First-principles data

beryllium cobalt oxide (BeCoO3) (R3m, no. 160), double counting: following, kelvin: 600 by PBEsol+DMFT at 600 K -> magnetic-ion contribution to the states at the poorer edge of the DMFT gap (0 if there is no gap or a wide band sets it) 0.0 %, electronic heat capacity coefficient by DMFT 20.0 mJ/(mol K²)